[r2SCAN] Sr2Cu(PO4)2 in C2/m: principal component of the electric field gradient at the strontium site = -5.05 ×10²¹ V/m², EFG asymmetry parameter η at the Sr site = 0.39, Sr quadrupolar coupling constant C_Q (absolute value) = 37.3 MHz, highest nuclear quadrupole resonance frequency of strontium = 6.13 MHz, principal component of the electric field gradient at the copper site = -6.61 ×10²¹ V/m², EFG asymmetry parameter η at the Cu site = 0.11
[r2SCAN] LiIn2GaF6 in Fm-3m: principal component of the electric field gradient at the lithium site = 0.00 ×10²¹ V/m², principal component of the electric field gradient at the indium site = 0.00 ×10²¹ V/m², principal component of the electric field gradient at the gallium site = 0.00 ×10²¹ V/m², principal component of the electric field gradient at the fluorine site = 8.91 ×10²¹ V/m², EFG asymmetry parameter η at the F site = 0.00
[r2SCAN+U] Pu2SeF4 in R-3m: principal component of the electric field gradient at the selenium site = 0.37 ×10²¹ V/m², EFG asymmetry parameter η at the Se site = 0.00
[r2SCAN+U] CsCeMo2O8 in P-3m1: principal component of the electric field gradient at the cesium site = -5.00 ×10²¹ V/m², EFG asymmetry parameter η at the Cs site = 0.00, Cs quadrupolar coupling constant C_Q (absolute value) = 0.415 MHz, highest nuclear quadrupole resonance frequency of cesium = 0.089 MHz, principal component of the electric field gradient at the molybdenum site = 0.57 ×10²¹ V/m², EFG asymmetry parameter η at the Mo site = 0.00